formula & space group & system & method & result & experimental value \\
\hline
Hg3Cd8MnTe12 & P1 & element: Mn & a learned potential, harmonic, at constant volume, without any electrons' part, on a structure that the potential relaxed and DFT didn't & harmonic heat capacity at 298 K by a learned potential 583 J/(mol K) & - \\
NiSi2 & Pnnm & - & PBEsol+DMFT & electronic specific heat coefficient 2.424 mJ/(mol K²) & - \\
Rh$_{2}$NiGa & Fm-3m & - & r2SCAN meta-GGA & energy above the convex hull 0.0 meV atom⁻¹; cohesive energy (E$_{coh}$) 5.00 eV/atom; density of states at the Fermi level 0.84 per eV per atom; Sommerfeld parameter γ from the bare DOS at E$_{F}$ 7.88 mJ/(mol K²); mass density 10.68 g/cc & - \\
LaFeSi & P4/nmm & biaxial ε$_{∥}$ = -1.5%, (100) plane & PBEsol+DMFT & electronic specific heat coefficient 9.363 mJ/(mol K²) & - \\
CuS & R3m & - & PBEsol+DMFT & electronic specific heat coefficient 3.320 mJ/(mol K²) & - \\
full-Heusler ScPd$_{2}$Sn & - & - & r2SCAN meta-GGA & constant-volume heat capacity (Cv, 50 K) 45.6 J/(mol K); constant-volume heat capacity (Cv, 100 K) 75.6 J/(mol K); constant-volume heat capacity (Cv, 200 K) 92.4 J/(mol K); constant-volume heat capacity (Cv, 298 K) 96.4 J/(mol K); constant-volume heat capacity (Cv, 600 K) 98.8 J/(mol K); constant-volume heat capacity (Cv, 1000 K) 99.6 J/(mol K) & - \\
La2Sc & P-62m & - & r2SCAN meta-GGA & energy above the convex hull 72 meV atom⁻¹; cohesive energy (E$_{coh}$) 3.89 eV/atom; density of states at the Fermi level 1.47 per eV per atom; Sommerfeld parameter γ from the bare DOS at E$_{F}$ 10.41 mJ/(mol K²); mass density 5.41 g/cc & - \\
CaLaSeS & R3m & - & r2SCAN+rVV10 & energy above the convex hull 71 meV atom⁻¹; cohesive energy (E$_{coh}$) 5.39 eV/atom; density of states at the Fermi level 0.41 per eV per atom; Sommerfeld parameter γ from the bare DOS at E$_{F}$ 3.88 mJ/(mol K²); mass density 4.74 g/cc & - \\
Fe$_{2}$IrGa & F-43m & - & r2SCAN meta-GGA & energy above the convex hull 22 meV atom⁻¹; cohesive energy (E$_{coh}$) 5.08 eV/atom; density of states at the Fermi level 0.63 per eV per atom; Sommerfeld parameter γ from the bare DOS at E$_{F}$ 5.92 mJ/(mol K²); mass density 11.97 g/cc; formation energy E$_{f}$ calculated with spin–orbit coupling (SOC) -0.252 eV/atom & - \\
ScSi3N5 & P21/m & - & PET-MAD, harmonic, on a structure that the potential relaxed and DFT didn't & upper-to-lower edge frequency ratio of the lowest phonon band gap (machine-learning potential, 1 if no gap) 1.02; MLIP zero-point energy E$_{ZPE}$ 103.1 meV atom⁻¹; vibrational entropy at 298 K by a learned potential 94.5 J/(mol K) & - \\
Hg & R-3m & - & r2SCAN meta-GGA & energy above the convex hull 6 meV atom⁻¹; cohesive energy (E$_{coh}$) 0.46 eV/atom; density of states at the Fermi level 0.30 per eV per atom; Sommerfeld parameter γ from the bare DOS at E$_{F}$ 0.70 mJ/(mol K²); mass density 12.34 g/cc; formation energy E$_{f}$ calculated with spin–orbit coupling (SOC) -0.001 eV/atom & cohesive energy = 0.65 eV per atom (solid, 0 K), Sommerfeld coefficient = 1.81 mJ/(mol K²) (α (trigonal)), density = 14.193 g/cm³ (solid, 234.35 K) \\
WFePt$_{6}$ & C2/m & - & r2SCAN meta-GGA & energy above the convex hull 24 meV atom⁻¹; cohesive energy (E$_{coh}$) 6.12 eV/atom; density of states at the Fermi level 0.60 per eV per atom; Sommerfeld parameter γ from the bare DOS at E$_{F}$ 11.36 mJ/(mol K²); mass density 19.53 g/cc; formation energy E$_{f}$ calculated with spin–orbit coupling (SOC) -0.254 eV/atom & - \\
ordered Hf$_{0.75}$Zr$_{0.25}$Sb$_{0.5}$P$_{0.5}$ & P3m1 & - & r2SCAN meta-GGA & energy above the convex hull 0.0 meV atom⁻¹; cohesive energy (E$_{coh}$) 5.73 eV/atom; density of states at the Fermi level 0.22 per eV per atom; Sommerfeld parameter γ from the bare DOS at E$_{F}$ 1.04 mJ/(mol K²); mass density 9.33 g/cc; formation energy E$_{f}$ calculated with spin–orbit coupling (SOC) -1.152 eV/atom & - \\
MgCo$_{6}$As$_{2}$P$_{2}$ & Amm2 & - & r2SCAN meta-GGA & energy above the convex hull 48 meV atom⁻¹; cohesive energy (E$_{coh}$) 4.24 eV/atom; density of states at the Fermi level 0.36 per eV per atom; Sommerfeld parameter γ from the bare DOS at E$_{F}$ 9.2 mJ/(mol K²); mass density 7.45 g/cc & - \\
Hf$_{8}$Si & I4/mmm & - & r2SCAN meta-GGA & energy above the convex hull 174 meV atom⁻¹; cohesive energy (E$_{coh}$) 6.26 eV/atom; density of states at the Fermi level 0.92 per eV per atom; Sommerfeld parameter γ from the bare DOS at E$_{F}$ 19.62 mJ/(mol K²); mass density 12.85 g/cc; formation energy E$_{f}$ calculated with spin–orbit coupling (SOC) -0.089 eV/atom & - \\
Sc$_{3}$Cu$_{2}$Au & P4/mmm & - & r2SCAN meta-GGA & energy above the convex hull 15 meV atom⁻¹; cohesive energy (E$_{coh}$) 4.35 eV/atom; density of states at the Fermi level 0.62 per eV per atom; Sommerfeld parameter γ from the bare DOS at E$_{F}$ 8.76 mJ/(mol K²); mass density 7.15 g/cc; formation energy E$_{f}$ calculated with spin–orbit coupling (SOC) -0.478 eV/atom & - \\